Task: estimate the r2SCAN+rVV10 result for Cd3BeTe4 (#121).
Answer: B/G ratio 2.58, longitudinal speed of sound 3.51 km/s, transverse elastic wave velocity vt 1.77 km/s, Debye velocity 1.99 km/s, ΘD 188 K and minimum lattice thermal conductivity κ_min 0.40 W/m·K

Q: What does r2SCAN+rVV10 with HSE06 band edges give for a cubic RbF(100)/cubic GaAs(110) junction, fit 2?
A: The barrier height for holes going from RbF to GaAs is -2.25 eV and the barrier height for electrons going from GaAs to RbF is 4.19 eV.